{"formula": "orthorhombic Ru5Al2In", "sg": "Cmmm", "xc": "PET-OMat-S (machine-learned potential)", "formation energy [eV/atom]": -0.12}
{"formula": "Fe(100) on a Ba2ZnO3(001) substrate", "xc": "r2SCAN+rVV10", "shortest distance across [Å]": 1.90, "interface dipole [eV]": 1.93}
{"formula": "I-42m Cu2CdSnTe4(001) on F-43m GaN(100)", "xc": "r2SCAN+rVV10", "work of separation [J/m²]": 2.08, "shortest distance across [Å]": 1.85, "interface dipole [eV]": -1.96}
{"formula": "Y7Ir2S2", "sg": "Imm2", "xc": "r²SCAN", "formation energy [eV/atom]": -1.20}